Computed values

r2SCAN+rVV10 predicts that CuNb2Te4 (P3m1) has a C_abs/V of a small sphere in water (400–700 nm) of 8.8 μm²/μm³ and a C_abs/V of a small sphere in water (700–1350 nm) of 1.8 μm²/μm³.
r2SCAN+rVV10 predicts that SrY4Se5 (C2/m) has a C_abs/V of a small sphere in water (400–700 nm) of 42 μm²/μm³ and a C_abs/V of a small sphere in water (700–1350 nm) of 8.2 μm²/μm³.